Simulation summary

RbLiSO4 (P63); PBEsol+D3; unit cell volume (Z = 2): 207.0 Å³; volume per atom: 14.79 Å³
VLiO3 (Pbcn, #60); r2SCAN+U; volume of the unit cell: 472.4 Å³; number of formula units Z: 8